Calculated properties

* In5Ga2Bi4 [P-1]: r2SCAN+rVV10 unit cell volume 311.7 Å³, number of atoms in the cell 11
* La<sub>8</sub>P<sub>3</sub>Se<sub>5</sub> [No. 166]: r2SCAN+rVV10 unit cell volume (hexagonal axes, Z = 3) 1342 Å³
* Nb<sub>2</sub>SiTe<sub>4</sub> [No. 10]: r2SCAN+rVV10 unit cell volume 181.0 Å³, number of formula units Z 1
* YAlF<sub>6</sub> [No. 148]: r2SCAN0 unit cell volume (hexagonal axes, Z = 3) 348.2 Å³
* ZrHfSiO<sub>6</sub> [No. 3]: DFT (PBEsol) unit cell volume (Z = 1) 186.7 Å³
* Ir<sub>3</sub>Al<sub>3</sub>Si [No. 166]: HISS unit cell volume (hexagonal axes, Z = 3) 301.8 Å³
* Ti<sub>2</sub>PtN [No. 166]: PET-OMat-S (machine-learned potential) unit cell volume (hexagonal axes) 153.9 Å³, number of formula units Z 3, volume per atom 12.82 Å³
* BaSnBr<sub>6</sub> [No. 12]: r2SCAN+rVV10 unit cell volume (Z = 2) 525.1 Å³